niobium vanadium boride (NbVB2) in Amm2, No. 38 by DFT (LDA) => volume of the conventional unit cell 79.28 Å³, number of formula units Z 2, volume per atom 9.910 Å³